Formula	Symmetry	Functional	Result
Ru8W	I4/mmm, #139	HSE12	unit-cell volume 242.5 Å³; number of atoms in the cell 18; volume per atom 13.47 Å³
AlGa2Ti9	P4/mmm, #123	r2SCAN	unit-cell volume 195.7 Å³; number of formula units Z 1
ordered Mg0.25Zn0.75O	Cm, #8	rigid-ion Morse (force field)	unit cell volume 187.8 Å³; number of atoms in the cell 16; volume per atom 11.73 Å³
scheelite-type CrSrO4	-	r2SCAN+rVV10	unit cell volume (24 atoms) 326.6 Å³; volume per atom 13.61 Å³
Zr2CTe	P63/mmc	HSE06	conventional cell volume (Z = 2) 143.1 Å³
Hf2CrIr	P4/mmm	PBEsol	conventional cell volume (Z = 1) 65.82 Å³
PbCdO3	R-3c, #167	MACE-MPA-0 (machine-learned potential)	unit cell volume (hexagonal axes, 30 atoms) 450.1 Å³
B3N2Sb	P3m1, #156	r2SCAN	cell volume V 61.81 Å³; number of atoms in the cell 6; volume per atom 10.30 Å³
SnHfSe3	Pnma, #62	r2SCAN+rVV10	unit cell volume (20 atoms) 537.2 Å³
Ge2TeSe2S4	C2/m, #12	r2SCAN+rVV10	volume of the unit cell 406.6 Å³; number of formula units Z 2; volume per atom 22.59 Å³
Y3SeS2	P-3m1, #164	GAM	cell volume 135.9 Å³; number of atoms in the cell 6; volume per atom 22.65 Å³
NaTi2(AsO4)3	R-3c	HSE06	unit-cell volume (hexagonal axes, Z = 6) 1514 Å³
Sr3NiO4	Pmmm	r2SCAN+rVV10	cell volume 117.6 Å³; number of atoms in the cell 8
Nb2W2GeSi7	Pm, #6	PBE	volume of the conventional unit cell 173.4 Å³; number of formula units Z 1; volume per atom 14.45 Å³
Ag2CdBr2I2	P1	r2SCAN+SOC	unit-cell volume (7 atoms) 245.7 Å³; volume per atom 35.10 Å³
pilsenite (Bi4Te3)	R-3m	rev-vdW-DF2	conventional cell volume (hexagonal axes, 21 atoms) 728.1 Å³
Zn3SeS2	Cc, #9	r2SCAN	conventional cell volume (24 atoms) 493.9 Å³; volume per atom 20.58 Å³
Mg2Si	Fm-3m	PBEsol	cell volume (Z = 4) 253.0 Å³
WV7Sr32N32	P1, #1	r2SCAN	unit cell volume (72 atoms) 1351 Å³
RuYbO3	Pnma, #62	PBEsol	cell volume V 220.9 Å³; number of formula units Z 4
HfZrAg	P4/nmm	PBEsol	cell volume (6 atoms) 121.1 Å³; volume per atom 20.18 Å³
BiY2O2	I4/mmm, #139	r2SCAN	volume of the conventional unit cell (Z = 2) 201.9 Å³; volume per atom 20.19 Å³
BiLi2Cs	R-3m, #166	r2SCAN	unit cell volume (hexagonal axes) 412.2 Å³; number of formula units Z 3
Te3MoO12	Im-3m, #229	PET-OMat-S (machine-learned potential)	unit cell volume 444.7 Å³; number of formula units Z 2